Computed values

## TiO2 (101) [I4_1/amd]/MgSc2S4 (110) heterostructure
r²SCAN+rVV10 with HSE06 band edges results
barrier height for holes going from TiO2 to MgSc2S4: -2.25 eV
barrier height for electrons going from MgSc2S4 to TiO2: -1.27 eV

## Nb2O5 (001)/Ca2ZnN2 (110) heterostructure
r²SCAN+rVV10 with HSE06 band edges results
barrier height for holes going from Nb2O5 to Ca2ZnN2: -2.68 eV
barrier height for electrons going from Ca2ZnN2 to Nb2O5: -0.17 eV

## PbS (100)/MoSe2 (0001) heterostructure
r²SCAN+rVV10 with HSE06 band edges results
barrier height for holes going from PbS to MoSe2: 0.898 eV

## InP (110)/CuBr (110) heterostructure
r²SCAN+rVV10 with dielectric-dependent hybrid r²SCAN band edges results
remark: not checked against measurements
barrier height for holes going from InP to CuBr: 0.42 eV
barrier height for electrons going from CuBr to InP: -0.72 eV

## InGaO3 (10-12)/BaS (100) heterostructure
r²SCAN+rVV10 with HSE06 band edges results
barrier height for holes going from InGaO3 to BaS: -2.59 eV
barrier height for electrons going from BaS to InGaO3: -2.36 eV

## TmOI (001)/InGaP2 (100) [zincblende (110)] heterostructure
r²SCAN+rVV10 with HSE06 band edges results
remark: 4f levels left out
barrier height for holes going from TmOI to InGaP2: -1.54 eV
barrier height for electrons going from InGaP2 to TmOI: 0.69 eV

## KF (100)/rhombohedral Al2O3 (11-23) heterostructure
r²SCAN+rVV10 with HSE06 band edges results
barrier height for holes going from KF to Al2O3: -1.87 eV
barrier height for electrons going from Al2O3 to KF: -1.67 eV

## cubic CdS (110)/CuAlTe2 (110) heterostructure
r²SCAN+rVV10 with HSE06 band edges results
barrier height for holes going from CdS to CuAlTe2: -1.42 eV

## P43212 Y2Ge2O7(100) on P63/mmc SrIn2P2(0001)
r²SCAN+rVV10 with HSE06 band edges results
barrier height for holes going from Y2Ge2O7 to SrIn2P2: -4.24 eV
barrier height for electrons going from SrIn2P2 to Y2Ge2O7: 0.59 eV

## hexagonal GaN (0001)A/Si (111) heterostructure, fit 4
r²SCAN+rVV10 with HSE06 band edges results
barrier height for holes going from GaN to Si: -1.04 eV
barrier height for electrons going from Si to GaN: 1.05 eV
experimental value: the interface of GaN with Si: valence band offset = 1.8 eV (in size), conduction band offset = 0.5 eV (in size)

## SrCl2 (111)/HfS2 (0001) heterostructure, fit 2
r²SCAN+rVV10 with HSE06 band edges results
barrier height for holes going from SrCl2 to HfS2: -1.27 eV
barrier height for electrons going from HfS2 to SrCl2: 3.53 eV

## SrMoO4 (112)/YNbO4 (010) heterostructure
r²SCAN+rVV10 with HSE06 band edges results
barrier height for holes going from SrMoO4 to YNbO4: -0.269 eV
barrier height for electrons going from YNbO4 to SrMoO4: -0.271 eV